Calculated properties

Within r²SCAN+rVV10, Cs₂Hg₂UCl₆ [C2/m] is found to have a size of the spin moment per uranium atom with spin-orbit interaction included of 1.76 Bohr magnetons and a spin contribution to the total magnetic moment with SOC of 1.90 μB per formula unit.